{"formula": "Au2VZr5", "sg": "P-4m2", "xc": "WC", "remark": "not the ground state", "total spin moment [μB/formula unit]": 0.98}
{"formula": "WOs3B4", "sg": "P-6m2", "xc": "r²SCAN", "net magnetic moment [μB/formula unit]": 0.00}
{"formula": "HfSiO4", "sg": "I41/amd", "xc": "r²SCANh", "magnetic moment [μB/formula unit]": 0.00}
{"formula": "Se3Tl2Zr", "sg": "P2_1/m", "xc": "HSEsol", "net moment [μB/formula unit]": 0.00}
{"formula": "CoCuAl4O8", "sg": "F-43m", "xc": "PBEsol", "remark": "another spin order may be lower", "magnetic moment [μB per formula unit]": 4.00}
{"formula": "AgCl2", "sg": "C2/m", "xc": "r²SCAN+rVV10", "total spin moment [μB per formula unit]": 0.00}
{"formula": "Cd4S3Se", "sg": "R-3m", "xc": "r²SCAN", "total magnetization [μB per formula unit]": 0.00}
{"formula": "Cs2NaFeI6", "sg": "P-3m1", "xc": "HSE06", "remark": "another spin order may be lower", "total spin moment per formula unit [μB]": 5.00}
{"formula": "CaO6Ta2", "sg": "Pnma", "xc": "r²SCAN", "magnetic moment [μB per formula unit]": 0.00}
{"formula": "N8Nb2Zn7", "sg": "F-43m", "xc": "r²SCAN", "magnetic moment [μB per formula unit]": 0.00}
{"formula": "Cd5IrY6", "sg": "Immm", "xc": "r²SCAN", "magnetic moment [μB/formula unit]": 0.00}
{"formula": "CoFeNi", "sg": "Imm2", "xc": "PBE", "magnetic moment per formula unit [μB]": 4.74}